Computed values

* Ca3Mg2Si2B12 [I4/mmm]: DFT (r2SCAN) unit cell volume (Z = 2) 484.9 Å³
* Pb5MgTe3Se3 [P4/mmm]: DFT (r2SCAN) unit cell volume 374.2 Å³, number of formula units Z 1, volume per atom 31.18 Å³
* Cd(VO)2(PO4)2 [P2_1/c]: r²SCAN+U unit cell volume 709.2 Å³, number of atoms in the cell 60
* Ta2AlC [R3m]: DFT (r2SCAN) unit cell volume (hexagonal axes, Z = 3) 171.3 Å³
* LiNbO3-type ZnGeO3: SevenNet-l3i5 (machine-learned potential) unit cell volume (hexagonal axes) 298.8 Å³, number of atoms in the cell 30
* AlHCl [I4/mmm]: WC unit cell volume (Z = 4) 268.5 Å³
* LaFeSi2 [R-3m]: MACE-MPA-0 (machine-learned potential) unit cell volume (hexagonal axes, Z = 3) 221.3 Å³
* In3Sn2 [P-3m1]: DFT (r2SCAN) unit cell volume (Z = 1) 145.2 Å³
* pyrophanite (MnTiO3) [R-3]: PET-OMat-S (machine-learned potential) unit cell volume (hexagonal axes) 338.4 Å³, number of formula units Z 6
* Ca2P2Se6 [P21/c]: r²SCAN+rVV10 unit cell volume 494.4 Å³, number of atoms in the cell 20
* 2H-SiC [P6_3mc]: PET-OMAD-S (machine-learned potential) unit cell volume (4 atoms) 41.42 Å³
* Rb2Na2CeSe4 [C2/m]: r²SCAN+rVV10 unit cell volume (18 atoms) 545.0 Å³